Calculated properties

| formula | symmetry | theory | result |
|---|---|---|---|
| SrGa4 | Fmmm, No. 69 | GGA-PBE | volume of the unit cell (Z = 4) 441.3 Å³ |
| CrB-type NiB | - | GGA-PBEsol | volume of the conventional unit cell (Z = 4) 62.72 Å³; volume per atom 7.840 Å³ |
| CaNi5 | Imma, No. 74 | r²SCAN | unit cell volume (24 atoms) 321.4 Å³ |
| CdHg5Zn2S4Se4 | Amm2, No. 38 | GGA-PBEsol | conventional cell volume 811.3 Å³; number of formula units Z 2 |
| WP4 | C2/c, No. 15 | GGA-PBEsol | unit-cell volume (20 atoms) 319.7 Å³ |
| V6CrCo | Pm-3, No. 200 | r²SCAN | unit-cell volume 101.1 Å³; number of atoms in the cell 8 |
| Ho4SeS2 | R-3m | r²SCAN | unit cell volume (hexagonal axes, Z = 3) 491.8 Å³ |
| KCr(C2O4)2·2H2O | C2/m, No. 12 | r2SCAN+U | conventional cell volume 468.4 Å³; number of atoms in the cell 40; volume per atom 11.71 Å³ |
| MgRhIrSi2 | P4/nmm, No. 129 | r²SCAN | cell volume V (Z = 2) 156.6 Å³ |
| bcc Co | - | MEAM (force field) | conventional cell volume (2 atoms) 22.14 Å³ |
| TiZrGeSi3 | C222, No. 21 | r2SCAN+D3(BJ)-ATM | unit cell volume 373.8 Å³; number of formula units Z 4; volume per atom 15.57 Å³ |
| Ra3AsAt3 | Pmmm, No. 47 | r²SCAN | conventional cell volume 370.2 Å³; number of formula units Z 1 |
| C7Ge4Si | P3m1, No. 156 | r2SCAN+SOC | conventional cell volume (12 atoms) 135.5 Å³; volume per atom 11.29 Å³ |
| Li3Ni3TiO8 | C2/c, No. 15 | PBE+U | unit-cell volume (60 atoms) 565.2 Å³; volume per atom 9.420 Å³ |
| Y2Rh | I4/mcm | r²SCAN | conventional cell volume 296.0 Å³; number of formula units Z 4; volume per atom 24.67 Å³ |
| Cu3Ag | Pmma, No. 51 | r²SCAN | unit cell volume (Z = 2) 103.5 Å³ |
| Ta4CoGe | I422, No. 97 | LDA | volume of the unit cell 186.4 Å³; number of formula units Z 2 |
| YCu2Si2 | I4/mmm | r²SCAN | cell volume 155.7 Å³; number of formula units Z 2 |
| In2Te5 | C2/m, No. 12 | r2SCAN+D3(BJ) | conventional cell volume 487.2 Å³; number of formula units Z 2; volume per atom 34.80 Å³ |
| ZrTaNb2 | Fm-3m, No. 225 | MACE-MPA-0 (machine-learned potential) | unit cell volume 310.6 Å³; number of formula units Z 4 |
| Li8SrCaB4O12 | P2/m | MACE-MPA-0 (machine-learned potential) | unit cell volume 278.2 Å³; number of atoms in the cell 26 |
| CaAu2InS4 | I-42m, No. 121 | PET-MAD-S 1.6 (machine-learned potential) | cell volume V (16 atoms) 351.2 Å³ |
| HfPtGa | P-6m2, No. 187 | PBEsol+SOC | volume of the conventional unit cell (Z = 1) 49.35 Å³ |
| TiIrCoAl | P4mm, No. 99 | GGA-PBEsol | unit cell volume 52.20 Å³; number of atoms in the cell 4 |